Compound	Symmetry	Functional	Result
tetragonal Cr2YbSi2	I4/mmm	r2SCAN	volume of the conventional unit cell 169.3 Å³; number of formula units Z 2
orthorhombic Al2GaSb3	Imm2	PBE	volume of the conventional unit cell 364.1 Å³; number of atoms in the cell 12
CdHgSeTe	R3m	LDA	volume of the conventional unit cell (hexagonal axes) 368.9 Å³; number of atoms in the cell 12
hexagonal YP2	P6/mmm	PBEsol	volume of the conventional unit cell (3 atoms) 54.19 Å³
Cd5Zn3SSe7	R3m	Stillinger-Weber (force field)	volume of the conventional unit cell (hexagonal axes) 1217 Å³; number of formula units Z 3
tetragonal CdTl2GeSe4	I-42m	r2SCAN	volume of the conventional unit cell 446.2 Å³; number of formula units Z 2
tetragonal Mo3Ti	P4/mmm	r2SCAN+D3(BJ)-ATM	volume of the conventional unit cell 61.73 Å³; number of formula units Z 1
Sn3P4	P-43m	PBEsol	volume of the conventional unit cell 169.4 Å³; number of atoms in the cell 7
orthorhombic WTi3Si4	Pmmm	MACE-MPA-0 (machine-learned potential)	volume of the conventional unit cell (Z = 1) 116.5 Å³
orthorhombic InTeO3Br	Pnma	r2SCAN+rVV10	volume of the conventional unit cell (24 atoms) 429.6 Å³
Sr3NiO5	Immm	r2SCAN+U	volume of the conventional unit cell 248.2 Å³; number of atoms in the cell 18; volume per atom 13.79 Å³
rhombohedral CaGeSi	R3m	PBE	volume of the conventional unit cell (hexagonal axes, Z = 3) 211.0 Å³
tetragonal W2Ca3N6	I4/mmm	MACE-MPA-0 (machine-learned potential)	volume of the conventional unit cell (22 atoms) 306.0 Å³
trigonal Ge2Sn	P-3m1	PET-OMat-S (machine-learned potential)	volume of the conventional unit cell 168.8 Å³; number of formula units Z 2; volume per atom 28.14 Å³
rhombohedral Sn2Si3Ge5	R3m	PBE	volume of the conventional unit cell (hexagonal axes) 751.6 Å³; number of formula units Z 3
cubic Co2LiSi	Fm-3m	HISS	volume of the conventional unit cell (16 atoms) 152.8 Å³